Within r2SCAN+rVV10, In2PbGeTe2 (Cm) is found to have a unit cell volume (Z = 2) of 413.3 Å³ and a volume per atom of 34.44 Å³.

Within r²SCAN, PrHf3F15 (R3m) is found to have a cell volume V (hexagonal axes) of 804.8 Å³ and a number of atoms in the cell of 57.

Within HSE06, B2 ruthenium aluminide (Pm-3m) is found to have a cell volume (Z = 1) of 26.24 Å³ and a volume per atom of 13.12 Å³.

CaPt2ZnSi (P4/nmm) was studied in AM05, where its unit cell volume (Z = 2) equals 175.3 Å³.